First-principles data

Crystal	Symmetry	Theory	Remark	K/μ	P-wave velocity VP [km s⁻¹]	Shear wave velocity [km s⁻¹]	Average speed of sound [km s⁻¹]	Debye temperature [K]	Minimum lattice thermal conductivity κ_min [W/(m·K)]
cubic Na₄Ga₃Ge₃O₁₂I	P4̄3n, No. 218	r²SCAN	-	2.84	4.92	2.41	2.70	311	0.81
ZnPtSbO6	P-31c	r²SCAN	metallic, and in good metals electrons carry most of the heat	2.73	5.35	2.66	2.98	396	1.2
orthorhombic Er₃O₂F₅	Pnma, No. 62	r²SCAN	-	2.15	4.83	2.59	2.89	372	1.0
Ba3Sn2	P43212	r²SCAN	-	1.73	3.03	1.73	1.93	167	0.31
monoclinic PdInTe₄	C2/m, No. 12	r2SCAN+rVV10	metallic, and in good metals electrons carry most of the heat	2.55	3.29	1.67	1.87	185	0.41
RhPt5Zn4	P4/mmm	r²SCAN	metallic, and in good metals electrons carry most of the heat	2.67	4.47	2.23	2.51	308	0.85
BiNi2Te2	P63/mmc	r2SCAN+rVV10	metallic, and in good metals electrons carry most of the heat	1.97	3.07	1.69	1.88	201	0.46
rhombohedral Ti₂Pd₃Cu₃	R32, No. 155	r²SCAN	metallic, and in good metals electrons carry most of the heat	4.38	5.00	2.09	2.37	293	0.88
Y3Zn2	P4/mmm	r²SCAN	metallic, and in good metals electrons carry most of the heat	1.72	4.31	2.47	2.74	279	0.60
rhombohedral GaSn₂Bi	R3m, No. 160	r2SCAN+rVV10	metallic, and in good metals electrons carry most of the heat	3.27	3.07	1.43	1.61	159	0.36
tetragonal Zr₅CN₄	I4/m, No. 87	r²SCAN	metallic, and in good metals electrons carry most of the heat	1.55	8.19	4.83	5.35	691	1.9
Ni5P4	P63mc	r²SCAN	metallic, and in good metals electrons carry most of the heat	2.15	6.83	3.66	4.09	533	1.5